LaBO₃ (Pnma) was studied in HSE06, where its magnetic moment equals 0.00 μB/formula unit. iron cobalt germanide (Fe₈Co₂Ge) (C2/m) was studied in r2SCAN, where its magnetic moment equals 24.94 μB/formula unit. Sn3Te4 (R-3m) was studied in optB86b-vdW, where its magnetic moment equals 0.00 μB/formula unit. Within r2SCAN, rhombohedral InSe is found to have a magnetic moment of 0.00 μB/formula unit. TlSe-type GaInSe₂ was studied in vdW-DF-cx, where its magnetic moment equals 0.00 μB/formula unit. lanthanum gallium tin oxide (La₃Ga₅SnO₁₄) (P321) was studied in r²SCANh, where its magnetic moment equals 0.00 μB/formula unit. Within HSEsol, sodium copper telluride (NaCuTe) (Pnma) is found to have a magnetic moment of 0.00 μB/formula unit. intermetallic FeIr₇ (Fm3̄m) was studied in r2SCAN, where its magnetic moment equals 0.00 μB/formula unit. intermetallic MoCu₂Al (P6₃/mmc) was studied in r²SCAN-L (remark: another spin order may be lower), where its magnetic moment equals 1.08 μB/formula unit. strontium copper carbide (SrCuC) (P2₁/c) was studied in r2SCAN, where its magnetic moment equals 0.00 μB/formula unit. Within HSE06, intermetallic FePtNi₃ (Imm2) (remark: another spin order may be lower) is found to have a magnetic moment of 6.33 μB/formula unit. Within PBE, intermetallic Co₂Ag (P3̄m1) (remark: another spin order may be lower) is found to have a magnetic moment of 3.35 μB/formula unit. Within r2SCAN, VN (I4/mmm) is found to have a magnetic moment of 0.00 μB/formula unit. Na4Pu3HfS8 (R-3m) was studied in r2SCAN, where its magnetic moment equals 16.0 μB/formula unit. Within r2SCAN, intermetallic CoPd₇ (Fm3̄m) (remark: doubtful) is found to have a magnetic moment of 5.04 μB/formula unit. calcium vanadium iodide (Ca₂VI₆) (P3̄1m) was studied in rVV10 (remark: another spin order may be lower), where its magnetic moment equals 3.00 μB/formula unit. strontium copper manganese telluride (SrCuMnTe₃) (P2₁/m) was studied in PBEsol+SOC, where its magnetic moment equals 4.15 μB/formula unit. Within LDA, intermetallic Fe₂Au₃Ni₃ (P4̄m2) (remark: another spin order may be lower) is found to have a magnetic moment of 7.93 μB/formula unit. Hf₁₁Ge₂N₁₀ (P3̄m1) was studied in r2SCAN, where its magnetic moment equals 0.00 μB/formula unit. PbFCl-type CaBrF was studied in rev-vdW-DF2, where its magnetic moment equals 0.00 μB/formula unit. Within r²SCAN+rVV10, Ga₅As₄P (C222₁) is found to have a magnetic moment of 0.00 μB/formula unit. Mn₂₁Si₂C₆ (R3) was studied in r2SCAN, where its magnetic moment equals 4.54 μB/formula unit. Fe2Pb (P63/mmc) was studied in PBEsol (remark: another spin order may be lower), where its magnetic moment equals 4.60 μB/formula unit. Within PBEsol+SOC, intermetallic FeCoPtPd (Pmmm) (remark: another spin order may be lower) is found to have a magnetic moment of 5.41 μB/formula unit.